1. zirconium niobium aluminum carbide ZrNbAlC (P6₃mc): SevenNet-0 (machine-learned potential) cell volume 129.0 Å³, number of atoms in the cell 8
2. Se (R-3): r²SCAN+D3(BJ) cell volume (hexagonal axes) 491.0 Å³, number of atoms in the cell 18
3. rock-salt NbC (Fm-3m): DFT-r2SCAN cell volume 89.99 Å³, number of formula units Z 4
4. B7NP6 (I-4m2): DFT-r2SCAN cell volume (Z = 2) 302.9 Å³, volume per atom 10.82 Å³
5. SiTeY₂ (I4₁/amd): DFT-r2SCAN cell volume 440.5 Å³, number of atoms in the cell 16
6. Br₆Pb₄Se (Imm2): r²SCAN+rVV10 cell volume 673.4 Å³, number of atoms in the cell 22, volume per atom 30.61 Å³
7. sodium carbide Na₂C₂ (P6₃/mmc): DFT-r2SCAN cell volume (8 atoms) 130.8 Å³
8. SeSn₂Te (R-3m): DFT-r2SCAN cell volume (hexagonal axes) 712.4 Å³, number of formula units Z 6